Computed values

With r2SCAN meta-GGA, we obtain for SrZrN2 (R-3m) a band gap's slope at 300 K of 0.77 meV/K, a band gap's zero point shift of -66 meV, a band gap's shift at 300 K of 132 meV, a band gap's change from 0 to 300 K of 198 meV and a mean electronic permittivity of 9.10.
With r2SCAN, for the best-conducting or the mean polarisation, we obtain for CuSF (#2) (remark: above a zero of ε1 at 2.42 eV that is too damped to count) an energy of the lowest plasmon for the best-conducting or the mean polarisation of 16.00 eV.
Calculations on VClBr$_3$ (#31) with r2SCAN+D3(BJ) yield a volume of 32.1 Å³ per atom.
Calculations on SrFeSbO$_5$ (#15) with HSE06 hybrid DFT yield a sizes of the largest moments within atomic spheres (Fe) of 3.83 μB and a sizes of the largest moments within atomic spheres (O) of 0.14 μB.
Calculations on interstitial S in Tb2S3 (Pnma) (in the growth that favours it most) with r2SCAN with HSE06 band edges (remark: further charges may be stable) yield a formation energy with Fermi level at valence band top (charge +2) of 0.25 eV, a formation energy with Fermi level at valence band top (charge +1) of 1.01 eV and a formation energy with Fermi level at valence band top (charge 0) of 1.62 eV.
Calculations on Zr$_5$Si$_3$ (10$\bar{1}$0) [P6$_3$/mcm]/Co$_2$MnSi (110) [Fm$\bar{3}$m] with r2SCAN+rVV10 yield a work of separation of 3.83 J/m², a shortest distance across of 2.35 Å and a contact potential of -0.35 eV.
With r2SCAN meta-GGA, we obtain for Hf$_3$Nb$_3$Ge$_2$Si (#189) (keeping the Ti$_3$Nb$_3$Ge$_2$Si lattice) a density of states within about 0.2 eV of the Fermi level of 0.410 states/eV per atom.
Calculations on conduction-band electrons in SrZn$_2$P$_2$ (#164) with HSE06+SOC yield a Seebeck coefficient at 300 K (doping 1e+18 per cm³) of -520 μV/K, a Seebeck coefficient at 300 K (doping 1e+19 per cm³) of -323 μV/K, a Seebeck coefficient at 300 K (doping 1e+20 per cm³) of -145 μV/K and a Seebeck coefficient at 300 K (doping 1e+21 per cm³) of -45 μV/K.
Calculations on Bi$_2$CuO$_6$ (#14) with r2SCAN meta-GGA yield a volume of 12.7 Å³ per atom.
With r2SCAN meta-GGA, we obtain for InGa3Al4P8 (R3m) a formation energy of -0.60 eV per atom.
With r2SCAN meta-GGA, we obtain for Sr$_2$GaNbO$_6$ (#87) an energy above hull of 0.0 meV/atom, a cohesive energy of 5.97 eV/atom and a density of 5.87 g/cm³.
With HSE06 hybrid DFT, we obtain for Al on Sn's site in Sn2TeSe6 (C2/m) a transition level above valence band (0/-1) of 0.01 eV and a transition level below conduction band (0/-1) of 0.58 eV.
Calculations on SrSnTe2 (P21/c) with r2SCAN+rVV10 yield a calculated least direct gap of 0.83 eV and a calculated band gap with spin-orbit coupling of 0.70 eV.
Calculations on a 2D form of Te$_2$As$_2$S (bilayer, one layer rotated by 180°, Te directly above S) with rVV10 yield a binding energy of the two layers of 0.416 J/m².
With r2SCAN+U, we obtain for Sr$_3$Fe$_2$HfO$_9$ (#164) a bulk modulus of 163 GPa.
Calculations on Yb$_2$Ti(BO$_3$)$_2$ (#12) with HSE06 hybrid DFT yield a calculated least direct gap of 1.91 eV.